1. MnPuF6 [Fm-3m, no. 225]: r2SCAN+U magnetic moment 9.00 μB/formula unit
2. LiAlC [F-43m, no. 216]: r2SCAN meta-GGA total spin moment 0.00 μB per formula unit
3. Hf3Se2 [I4/mmm, no. 139]: r2SCAN+rVV10 total magnetic moment 0.00 μB/formula unit
4. La3Si2O [P-1, no. 2]: r2SCAN+rVV10 net magnetic moment 0.41 μB/formula unit